BaB₂S₄ (#14); DFT (r2SCAN); average on-site IFC (Ba) 64 N/m; average on-site IFC (B) 241 N/m; average on-site IFC (S) 188 N/m
RbBa₄Sb₃O (#140); r²SCAN+rVV10; average on-site IFC (Rb) 35 N/m; average on-site IFC (Ba) 66 N/m; average on-site IFC (Sb) 66 N/m; average on-site IFC (O) 73 N/m
Nb₂O₅ (#19); DFT (r2SCAN); average on-site IFC (Nb) 547 N/m; average on-site IFC (O) 232 N/m
BaPtIrO6 (P312); DFT (r2SCAN); average on-site IFC (Ba) 77 N/m; average on-site IFC (Pt) 641 N/m; average on-site IFC (Ir) 706 N/m; average on-site IFC (O) 220 N/m